Simulation summary

Crystal	Symmetry	Theory	Result
InPt9Mg2	P4/mmm	r²SCAN	plasma frequency 5.03 eV; rms Fermi velocity 4.33 ×10⁵ m/s; resistivity times mean free path 9.44 ×10⁻¹⁶ Ω m²; lowest plasma frequency 4.10 eV; highest plasma frequency 5.44 eV; resistivity times mean free path along best axis 8.12 ×10⁻¹⁶ Ω m²
IrRh2La6	P2_1/c	r²SCAN	states at the Fermi level 1.03 per eV per atom